r²SCAN+rVV10 gives rhombohedral RbYSe2 (space group R-3m, #166) a cell volume V (hexagonal axes) of 362.8 Å³ and a number of atoms in the cell of 12.

r²SCAN predicts that Mn2SnAl (space group P4/mmm) (remark: doubtful: it relaxed to a cell whose proportions differ from the given one's by over 8%) has a unit cell volume of 64.70 Å³ and a number of atoms in the cell of 4.

rev-vdW-DF2 predicts that monoclinic AuSCl (space group P2_1/c, #14) has a unit cell volume (Z = 4) of 298.6 Å³.

r²SCAN+rVV10 gives monoclinic C2H8N10O2 (space group P2_1/c, #14) a unit cell volume (Z = 2) of 363.9 Å³ and a volume per atom of 8.270 Å³.

r²SCAN+rVV10 gives triclinic KPH2Cl8 (space group P-1, #2) a unit-cell volume of 265.1 Å³ and a number of atoms in the cell of 12.

rVV10 gives triclinic C16H4Br4N4 (space group P-1, #2) a volume of the conventional unit cell (28 atoms) of 373.5 Å³ and a volume per atom of 13.34 Å³.

r²SCAN predicts that orthorhombic KAsTeO6 (space group Imma, #74) has a conventional cell volume of 465.1 Å³, a number of atoms in the cell of 36 and a volume per atom of 12.92 Å³.

SevenNet-l3i5 (machine-learned potential) gives A-type Pr2O3 (space group P-3m1, #164) a unit cell volume (Z = 1) of 80.81 Å³.